Calculated properties

At the r2SCAN+U level, ZrVO4 (P2/c) (T = 300 K) shows a κ_L,a of 9.6 W m-1 K-1, a lattice thermal conductivity along [010] of 6.1 W m-1 K-1 and a κ_lat (c axis) of 10 W m-1 K-1.